Simulation summary

According to r2SCAN with HSE06 band edges, La on the Ag site (La_Ag) in La3AgO6 (P2/m, monoclinic) has a number of unpaired electrons in the +3 charge state of 1, a number of unpaired electrons in the +2 charge state of 0.00 and a number of unpaired electrons in the 0 charge state of 0.00.
At the DFT-r2SCAN level, FeRuIr2 (P4/mmm, tetragonal) shows a maximum sphere-projected spin moment of 3.07 Bohr magnetons.
According to r2SCAN+D4, thallium lead iodide (Cmcm, orthorhombic) has a formation energy of -0.76 eV per atom.
According to r2SCAN+rVV10, YOAt (P4/nmm, tetragonal) has a distance between the nearest yttrium and oxygen atoms of 2.25 Å and a distance between the nearest yttrium and astatine atoms of 3.45 Å.
At the DFT-HSE06 level, La incorporated on the Hf sublattice complexed with La incorporated on the Hf sublattice (La_Hf–La_Hf) in baddeleyite-type hafnium dioxide shows an Eb for (La_Hf–La_Hf)^{2-} from La_Hf^{-} + La_Hf^{-} (positive means attraction) of -0.07 eV.
According to DFT-HSE06, MgSc2Zr (P4/mmm, tetragonal) has a computed E_gap of 0.00 eV.
At the DD-r2SCANH level, YScAlN3 (Cm, monoclinic) shows a computed E_gap of 1.91 eV.
According to r2SCAN+rVV10 shifted to the HSE06 gap, ZnF2·2H2O (C2/m, monoclinic) has a refractive index in the long-wavelength limit of 1.49, an optical dielectric constant of 2.21, a n at 589 nm of 1.50, a birefringence Δn at long wavelengths of 0.068, a refractive-index anisotropy at 589 nm of 0.068 and an Abbe number Vd of 94.